First-principles data

Crystal; Symmetry; Method; Result
PbRh₃O₆; Cmmm; DFT-r2SCAN; "magnetisation μ0M 0.030 T; spin polarisation at the Fermi level -56 %"
HfTaCo2; Cmcm; DFT-r2SCAN; "magnetisation μ0M 0.56 T; spin polarisation at the Fermi level 72 %"
Pu₇SbBr₁₂; R3̄; r2SCAN+U; "magnetisation μ0M 0.62 T; spin polarisation at the Fermi level 100 %"
K₃Np₂PuS₆; C2/m; r2SCAN+rVV10; magnetisation μ0M 0.47 T
MnFe₂Pt; I4/mmm; DFT-r2SCAN; "magnetisation μ0M 0.46 T; spin polarisation at the Fermi level -46 %"
Fe₂RhPt₆; C2/m; DFT-r2SCAN; "magnetisation μ0M 0.82 T; spin polarisation at the Fermi level -10 %"
Cs₂RbOsO₄; C2; DFT-r2SCAN; magnetisation μ0M 0.065 T
Cs2MoCl6; Fm-3m; r2SCAN+U+rVV10; magnetisation μ0M 0.088 T
Ni₈N; Fm3̄m; DFT-r2SCAN; "magnetisation μ0M 0.44 T; spin polarisation at the Fermi level -52 %"
Mg₄VRh₅; P4/mmm; DFT-r2SCAN; "magnetisation μ0M 0.040 T; spin polarisation at the Fermi level 22 %"
MoFe₂; Fd3̄m; DFT-r2SCAN; "magnetisation μ0M 1.59 T; spin polarisation at the Fermi level 31 %"
Ba4Sb2N; I4/mmm; r2SCAN+rVV10; "magnetisation μ0M 0.034 T; spin polarisation at the Fermi level -24 %"